We ran r2SCAN on Sr3Zn2Si3 [Cmcm] and found that its volume-normalised absorption cross-section of a small spherical particle in water over 400–700 nm is 16 μm²/μm³ and its volume-normalised absorption cross-section of a small spherical particle in water over 700–1350 nm is 6.6 μm²/μm³.
When BaMnTaN3 [Pnma] is calculated with r2SCAN, the theoretical smallest direct band-gap energy E_g,dir is 1.32 eV.
When HfNi3Zn9 [C2/m] is calculated with r2SCAN, the volume-normalised absorption cross-section of a small spherical particle in water over 400–700 nm is 17 μm²/μm³ and the volume-normalised absorption cross-section of a small spherical particle in water over 700–1350 nm is 4.8 μm²/μm³.
When Ba6Y3Cu6Co3O22 [P2/m] is calculated with HSE06, the theoretical spin-resolved band gap (one channel) is 2.08 eV.
We ran r2SCAN on Y4IrSn3 [Pmm2] and found that its NN Ir–Sn separation is 2.83 Å, its NN Y–Ir separation is 2.85 Å, its nearest-neighbour Sn–Sn distance is 2.98 Å and its NN Y–Sn separation is 3.09 Å.
We ran r2SCAN+rVV10 on Pm-3m VIr3(110) on Fm-3m Cu(111), fit 3 and found that its ideal work of separation (W_sep) is 4.10 J/m2, its shortest interatomic distance across the interface is 2.45 Å and its contact potential difference Φ(VIr3) − Φ(Cu) is -0.237 eV.
When InAlS3 [Cmc2_1] is calculated with r2SCAN+rVV10, the overall nucleus-to-nucleus thickness of the 2D sheet is 6.62 Å, the interlayer spacing in the crystal is 9.06 Å and the minimum interatomic separation between neighbouring layers is 3.71 Å.
When In3VCl6 [P21/c] is calculated with r2SCAN+U+rVV10, the distance to the convex hull is 86 meV/atom and the volumetric mass density is 3.83 g/cm³.
When Ta3MnRu2 [Cmmm] is calculated with r2SCAN, the Drude plasma frequency is 3.90 eV, the r.m.s. Fermi speed is 3.50 ×10⁵ m/s, the ρ_0 × λ is 12.7 ×10⁻¹⁶ Ω m², the minimum plasma energy ħω_p is 3.57 eV, the largest principal value of ω_p is 4.16 eV and the resistivity–mean free path product along the best axis is 10.7 ×10⁻¹⁶ Ω m².
When ordered Sr0.5Ca0.5Ge2O5 [P1] is calculated with WC (remark: doubtful: it includes the strain energy of another functional's geometry), the E_form is -2.10 eV per atom.
We ran PBEsol on Cu2Co2TiSnSe8 [C2/m] and found that its density of states N(E) averaged over approximately E_F ± 0.4 eV is 0.481 states/eV per atom.
We ran r2SCAN on an isolated Te solute atom in MnAl12 [Im-3] (remark: it replaces Al; with a chemical potential of 0.0 eV for the replaced atom) and found that its heat of solution with respect to the pure elemental solute is 1.31 eV.